First-principles data

Within r²SCAN+U+rVV10, Tl2PbCrCl6 (space group P-1) is found to have a mean Bader charge (Tl) of 0.78 e, a mean Bader charge (Pb) of 1.33 e, a mean Bader charge (Cr) of 1.40 e and a mean Bader charge (Cl) of -0.71 e.
Within r²SCAN+rVV10, C6H16Cl2N2 (space group P2_1/c) is found to have a mean Bader charge (C) of 0.11 e, a mean Bader charge (H) of 0.20 e, a mean Bader charge (N) of -1.16 e and a mean Bader charge (Cl) of -0.76 e.
Within r²SCAN+rVV10, Ac6AsP5 (space group C2/m) is found to have a mean Bader charge (Ac) of 1.87 e, a mean Bader charge (As) of -1.82 e and a mean Bader charge (P) of -1.88 e.
Ba3Au4Ga2 (space group C2/m) was studied in DFT-r2SCAN, where its mean Bader charge (Ba) equals 1.31 e, its mean Bader charge (Au) equals -0.97 e and its mean Bader charge (Ga) equals -0.01 e.
Within DFT-r2SCAN, Ca2Ag5Ga2 (space group P4/mmm) is found to have a mean Bader charge (Ca) of 1.42 e, a mean Bader charge (Ag) of -0.51 e and a mean Bader charge (Ga) of -0.14 e.
C6H9NO3 (space group Pca2_1) was studied in r²SCAN+rVV10, where its mean Bader charge (C) equals 0.69 e, its mean Bader charge (H) equals 0.09 e, its mean Bader charge (O) equals -1.20 e and its mean Bader charge (N) equals -1.32 e.
Within DFT-r2SCAN, Gd4RhCd (space group F-43m) is found to have a mean Bader charge (Gd) of 0.89 e, a mean Bader charge (Rh) of -2.27 e and a mean Bader charge (Cd) of -1.27 e.
Within DFT-r2SCAN, Ca2HfTiAs4 (space group P2/m) is found to have a mean Bader charge (Ca) of 1.40 e, a mean Bader charge (Hf) of 1.87 e, a mean Bader charge (Ti) of 1.59 e and a mean Bader charge (As) of -1.57 e.
La2CdIn5 (space group I4/mmm) was studied in DFT-r2SCAN, where its mean Bader charge (La) equals 1.23 e, its mean Bader charge (Cd) equals -0.34 e and its mean Bader charge (In) equals -0.42 e.
Within r²SCAN+U+rVV10, Cu2MoBr6 (space group C2/m) is found to have a mean Bader charge (Cu) of 0.70 e, a mean Bader charge (Mo) of 1.53 e and a mean Bader charge (Br) of -0.49 e.
Within DFT-r2SCAN, ScPd5Zn2 (space group I4/mmm) is found to have a mean Bader charge (Sc) of 1.68 e, a mean Bader charge (Pd) of -0.52 e and a mean Bader charge (Zn) of 0.47 e.
Within DFT-r2SCAN, Mg2Ni3Ge2 (space group R3m) is found to have a mean Bader charge (Mg) of 1.60 e, a mean Bader charge (Ni) of -0.69 e and a mean Bader charge (Ge) of -0.57 e.
MgCr3Am4O12 (space group P-1) was studied in r²SCAN+U, where its mean Bader charge (Mg) equals 1.75 e, its mean Bader charge (Cr) equals 1.87 e, its mean Bader charge (Am) equals 2.13 e and its mean Bader charge (O) equals -1.32 e.
Within DFT-r2SCAN, Ca2Pd4Ga3 (space group Cmce) is found to have a mean Bader charge (Ca) of 1.39 e, a mean Bader charge (Pd) of -0.84 e and a mean Bader charge (Ga) of 0.20 e.
MgPdAgIn (space group F-43m) was studied in DFT-r2SCAN, where its mean Bader charge (Mg) equals 1.60 e, its mean Bader charge (Pd) equals -1.16 e, its mean Bader charge (Ag) equals -0.69 e and its mean Bader charge (In) equals 0.25 e.
Within DFT-r2SCAN, Y2Pt2Ga3 (space group C2/m) is found to have a mean Bader charge (Y) of 1.70 e, a mean Bader charge (Pt) of -1.69 e and a mean Bader charge (Ga) of -0.01 e.